MgZnSe2 (P-4m2, no. 115), Mg_i center
functional: r²SCAN+rVV10 with HSE06 band edges
remark: further charges may be stable
zero-phonon line for hole capture in charge state 0: 1.98 eV
d_FC (hole capture, initial charge state 0): 0.50 eV
mean energy of the phonons coupled to hole capture by a centre of charge 0: 27 meV
lower limit on the Huang–Rhys factor for hole capture by a center of charge 0: 18.2
classical activation barrier to radiationless hole capture at a centre of charge 0: 1.10 eV
emission peak energy for radiative hole capture in charge state 0: 1.48 eV

C2H18F6N8O2Si (P-1, no. 2)
functional: r²SCAN+rVV10
ΔE_hull: 88 meV per atom
E_coh per atom: 4.02 eV per atom
volumetric mass density: 1.79 g/cc

V4Mo2O13 (C2/m)
functional: r²SCAN+U
volumetric mass density: 4.31 g/cc
DOS(E_F): 0.23 per eV per atom

V6FeCo (I4/mmm, no. 139)
functional: r2SCAN meta-GGA
V 3d projected DOS at the Fermi level (states/eV per V atom): 0.59
Fe 3d projected DOS at the Fermi level (states/eV per Fe atom): 0.38
Co 3d projected DOS at the Fermi level (states/eV per Co atom): 0.30

Rb2Hg3Sn2S8 (P-1, no. 2)
functional: DSH
calculated minimum direct band gap: 3.367 eV

Sc2Hf2BiSb (I4mm)
functional: r2SCAN meta-GGA
ratio of absorption cross-section to particle volume for a small sphere suspended in water at wavelengths of 400 to 700 nm: 15 μm²/μm³
ratio of absorption cross-section to particle volume for a small sphere suspended in water at wavelengths of 700 to 1350 nm: 7.4 μm²/μm³

ZrMoO5 (C2/c)
functional: r2SCAN meta-GGA
cell parameter a: 8.261 Å
unit-cell edge length b: 8.180 Å
lattice constant c: 7.812 Å
volumetric mass density: 3.844 g/cc
average nearest-neighbor distance ⟨d_NN⟩: 1.829 Å
interaxial angle β in the conventional cell: 119.0 degrees

GaBr2I (P-1, no. 2), under 2 GPa
functional: rVV10
lowest ω_opt(Γ) (< 0 if imaginary): 37.62 cm^-1

Ca3N2 (P-3m1), (11-20) surface, 11.5 Å film
functional: DFT (PBEsol)
VBM depth below vacuum: 2.9 eV

C7H8IN (P212121)
functional: r²SCAN+rVV10
ΔH_f: -0.1 eV per atom

LiNbO3-type ZnTiO3 (R3c, no. 161), Ca_Ti center, sublattice concentration 1/8
functional: r2SCAN meta-GGA
cell parameter a: 5.114 Å
lattice constant c: 13.96 Å
mean distance between the dopant and its 3 nearest neighbours: 2.189 Å
change in average atomic volume: 2.794 %

Mg8Au2In (Imm2, no. 44)
functional: r2SCAN meta-GGA
imaginary part of the interband dielectric function at 0.5 eV: 83
imaginary part of the interband dielectric function at 0.75 eV: 45
imaginary part of the interband dielectric function at 1 eV: 29
imaginary part of the interband dielectric function at 1.25 eV: 38
imaginary part of the interband dielectric function at 1.5 eV: 47
imaginary part of the interband dielectric function at 2 eV: 21

Ba4Nb1.75Ta0.25O9 (P6_3/m, no. 176), random solid solution
functional: r2SCAN meta-GGA
average volume per atom: 18 Å^3/atom

Ba2(CN2)ICl (Cm, no. 8)
functional: r²SCAN+rVV10
ΔE_hull: 45 meV per atom
E_coh per atom: 5.15 eV per atom
volumetric mass density: 3.97 g/cc
ΔE_f with SOC: -1.640 eV per atom

FrLiCdSe2 (I-4m2, no. 119)
functional: r²SCAN+rVV10 shifted to the HSE06 gap
refractive index at 589 nm (E ⊥ c): 2.40
n_c(589 nm): 2.35

Ca2Pd2Au3 (C2/m, no. 12)
functional: r2SCAN meta-GGA
D(E_F) with spin-orbit interaction: 0.33 per eV per atom